Computed values

Ga2ZnY2 (C2/m) | DFT-r2SCAN | E_above_hull 23 meV per atom | cohesive energy (E_coh) 3.77 eV atom⁻¹ | DOS at E_F 0.39 per eV per atom | unenhanced Sommerfeld coefficient γ 4.60 mJ/(mol K²) | density 5.95 g/cc
Y5GeSi2 (I4/mcm) | DFT-r2SCAN | E_above_hull 59 meV per atom | cohesive energy (E_coh) 5.00 eV atom⁻¹ | DOS at E_F 0.95 per eV per atom | unenhanced Sommerfeld coefficient γ 18.00 mJ/(mol K²) | density 4.86 g/cc
La4CoAg3 (P4/mmm) | DFT-r2SCAN | E_above_hull 38 meV per atom | cohesive energy (E_coh) 3.81 eV atom⁻¹ | DOS at E_F 0.86 per eV per atom | unenhanced Sommerfeld coefficient γ 16.24 mJ/(mol K²) | density 7.36 g/cc
ScRh2Sb (I4/mmm) | DFT-r2SCAN | E_above_hull 25 meV per atom | cohesive energy (E_coh) 5.23 eV atom⁻¹ | DOS at E_F 0.37 per eV per atom | unenhanced Sommerfeld coefficient γ 3.44 mJ/(mol K²) | density 9.41 g/cc | SOC-corrected formation energy -0.859 eV atom⁻¹